Simulation summary

compound  space group  method  result
FeIBr  P-1  r2SCAN+U+rVV10  volume of the conventional unit cell 199.3 Å³; number of formula units Z 2; volume per atom 33.22 Å³
Ta3CrBa4O12  Im-3m  r2SCAN+U  volume of the unit cell (Z = 2) 537.6 Å³; volume per atom 13.44 Å³
CsF2  I4/mmm  MS1  cell volume V (6 atoms) 136.2 Å³
Sc3In4GaBAl3N12  P3  PET-OMat-S (machine-learned potential)  cell volume V 309.0 Å³; number of formula units Z 1
GaInAl2O6  P-6m2  SevenNet-0 (machine-learned potential)  unit cell volume (10 atoms) 111.8 Å³
Ga2RuLa2  C2/m  r²SCAN  cell volume V (20 atoms) 465.6 Å³
ScTi4Pt5  P4/mmm  r²SCAN  unit cell volume 157.3 Å³; number of atoms in the cell 10
MoNbO2  P21/c  r²SCAN  cell volume V 807.7 Å³; number of atoms in the cell 64; volume per atom 12.62 Å³
Sr2Cd6In  P-3m1  r²SCAN  volume of the conventional unit cell (Z = 1) 237.8 Å³; volume per atom 26.42 Å³
CaZnSe4C4N4  P-1  r²SCAN  cell volume 300.7 Å³; number of atoms in the cell 14
RhCo2Si  F-43m  r²SCAN  conventional cell volume 187.7 Å³; number of atoms in the cell 16; volume per atom 11.73 Å³
NbZrN2  P-6m2  PET-MAD-S 1.6 (machine-learned potential)  conventional cell volume 45.23 Å³; number of atoms in the cell 4